Computed values

- Hf2Ni2Bi (space group P4/mbm): r2SCAN meta-GGA optical reflectivity R at 450 nm 53 %, optical reflectivity R at 550 nm 52 %, optical reflectivity R at 633 nm 56 %, optical reflectivity R at 650 nm 58 %
- Mg2TiFeRh4 (space group P4/mmm): r2SCAN meta-GGA ΔEf -0.62 eV/atom
- Fe2Al (space group Cmcm): r2SCAN meta-GGA N(EF) 0.45 per eV per atom
- YInTeO6 (space group P312): r2SCAN meta-GGA modulus of rigidity (G) 69.7 GPa, modulus of elasticity in tension 181 GPa, Poisson coefficient 0.30, D_calc 5.98 g/cm3, hydrostatic bulk modulus 142 GPa, AU 0.38